Calculated properties

PBEsol run on intermetallic Cr4Ru [I4/m], under biaxial strain of -2% in the (001) plane finished: volume = 11.4 A^3/atom
PBEsol run on RbNaCdTe2 (rubidium sodium cadmium telluride) [I-4m2] finished: volume = 33.6 A^3/atom
SOGGA11 run on CsCl-type RuSi [Pm-3m] finished: volume = 12.6 A^3/atom
r2SCAN run on MgSnN2O8 [C2/m] finished: volume = 10.2 A^3/atom
r2SCAN+U run on TlBa2LaCu2O7 [Pmm2] finished: volume = 15.0 A^3/atom
r2SCAN run on Ca3In2O6 (calcium indium oxide) [I4/mmm], under an applied pressure of 6 GPa finished: volume = 13.8 A^3/atom
r2SCAN+rVV10 run on C12H12N6O2 [P21/c] finished: volume = 9.1 A^3/atom
PBEsol run on In4AlPSb4 [I-4m2] finished: volume = 31.5 A^3/atom